Simulation summary

Within r2SCAN, Al7PdSr2 (P-4m2, no. 115) is found to have a Re(ε) at 633 nm of -0.55 and an imaginary part of the dielectric function at 633 nm of 26. BiMg4NSb (Cmcm, no. 63) was studied in r2SCAN, where its Re(ε) at 633 nm equals 6.1 and its imaginary part of the dielectric function at 633 nm equals 2.9. Within r2SCAN, Zr3Ni5 (Cmcm) is found to have a Re(ε) at 633 nm of -2.7 and an imaginary part of the dielectric function at 633 nm of 27. In2La2Zn15 (R-3m, no. 166) was studied in r2SCAN, where its Re(ε) at 633 nm equals -6.5 and its imaginary part of the dielectric function at 633 nm equals 43. Within r2SCAN+rVV10, Sr3Sb2O (Cmcm) is found to have a Re(ε) at 633 nm of 2.0 and an imaginary part of the dielectric function at 633 nm of 0.91. Within r2SCAN, Au6Ca2In3 (Cmmm, no. 65) is found to have a Re(ε) at 633 nm of -18 and an imaginary part of the dielectric function at 633 nm of 14. AlGa3In (C2/m, no. 12) was studied in r2SCAN, where its Re(ε) at 633 nm equals -42 and its imaginary part of the dielectric function at 633 nm equals 34. Ag2AuCa3 (P4/mmm, no. 123) was studied in r2SCAN, where its Re(ε) at 633 nm equals -7.6 and its imaginary part of the dielectric function at 633 nm equals 7.7. Within r2SCAN, NOTi4 (I4_1md, no. 109) is found to have a Re(ε) at 633 nm of 2.8 and an imaginary part of the dielectric function at 633 nm of 21. Br2PSc2 (P-3m1, no. 164) was studied in r2SCAN+rVV10, where its Re(ε) at 633 nm equals 6.4 and its imaginary part of the dielectric function at 633 nm equals 5.1. Within r2SCAN+rVV10, Bi2In3Sn (C2/c, no. 15) is found to have a Re(ε) at 633 nm of -24 and an imaginary part of the dielectric function at 633 nm of 33. Within r2SCAN, Ga3PdZr3 (C2/m, no. 12) is found to have a Re(ε) at 633 nm of -0.05 and an imaginary part of the dielectric function at 633 nm of 16. AgCu2NaSe2 (P-3m1, no. 164) was studied in r2SCAN, where its Re(ε) at 633 nm equals 9.3 and its imaginary part of the dielectric function at 633 nm equals 2.6. Within r2SCAN, MgPRu (P4/nmm, no. 129) is found to have a Re(ε) at 633 nm of 7.8 and an imaginary part of the dielectric function at 633 nm of 15. Within r2SCAN, Cu3GaGe4La2 (P-4m2, no. 115) is found to have a Re(ε) at 633 nm of 2.3 and an imaginary part of the dielectric function at 633 nm of 24. Zr5Sn4 (P63/mcm) was studied in r2SCAN, where its Re(ε) at 633 nm equals 2.5 and its imaginary part of the dielectric function at 633 nm equals 21.